Computed values

crystal, space group, functional, remark, result
AuTeCl8, P-1, r2SCAN+rVV10, -, cell volume V (Z = 2) 556.4 Å³; volume per atom 27.82 Å³
LiCu2SbS4, I-4, DFT-r2SCAN, -, cell volume V (16 atoms) 319.1 Å³; volume per atom 19.95 Å³
MnFePt intermetallic, "P3m1, No. 156", DFT-PBEsol, not the ground state, cell volume V 40.22 Å³; number of formula units Z 1
zirconium aluminum oxide Zr₃Al₂O, "P4/mbm, No. 127", DFT-r2SCAN, -, cell volume V 211.4 Å³; number of atoms in the cell 12; volume per atom 17.62 Å³
PtCoSi2, Pmc21, DFT-PBE, -, cell volume V 107.7 Å³; number of atoms in the cell 8
zirconium aluminum boride Zr₂AlB, "R3̄m, No. 166", PBEsol+SOC, -, cell volume V (hexagonal axes) 213.6 Å³; number of atoms in the cell 12
BaSrZn2, P4/mmm, DFT-r2SCAN, -, cell volume V 126.4 Å³; number of formula units Z 1
Co2PtTiSi2, P-4m2, OFR2, -, cell volume V (6 atoms) 84.71 Å³; volume per atom 14.12 Å³